First-principles data

formula; space group; theory; remark; result
trigonal NiZrBr6; P-31m; HSE06; -; size of the largest magnetic moment inside any nickel atomic sphere 1.62 μB
orthorhombic Y2Ag3Si; Fmmm; r2SCAN; -; density of electronic states at εF 0.57 per eV per atom
rhombohedral KNaCa2Br6; R3; r2SCAN+rVV10; -; V/N 32.5 Å^3/atom
orthorhombic SiS2; -; r2SCAN+rVV10 and r2SCAN; -; "electron Fröhlich parameter αe 0.697; Eb (electron polaron) 48 meV; polaron-renormalized electron effective mass 1.0 m₀; Fröhlich polaron coupling constant for holes 0.917; Eb (hole polaron) 62 meV; m* (hole polaron) 1.9 m₀"
SrLaAuTeSe2; Cmcm; r2SCAN+rVV10; has imaginary modes; "most negative phonon frequency -18 1/cm; phonon cutoff frequency 189 1/cm; highest Γ-point LO phonon wavenumber 189 1/cm"
orthorhombic Ba2Au3As; Fmmm; r2SCAN; -; "interband part of Im ε(ω) at a photon energy of 3 eV 8.1; interband part of Im ε(ω) at a photon energy of 5 eV 6.6"
monoclinic ThZr2F12; C2/m; r2SCAN; -; "electron Fröhlich parameter αe 8.07; average energy of the polar longitudinal-optic modes 59 meV"
monoclinic NaSr2AlAs3; C2/m; r2SCAN+rVV10 shifted to the HSE06 gap; -; "calculated absorption edge offset above Eg 1.04 eV; lowest photon energy with direct absorption coefficient α_dir ≥ 10 μm⁻¹ 2.68 eV; linear absorption coefficient (direct transitions, 589 nm) 3.4 per μm; η_max of an ideal 0.5 μm thick solar cell (direct transitions only) 9.3 %"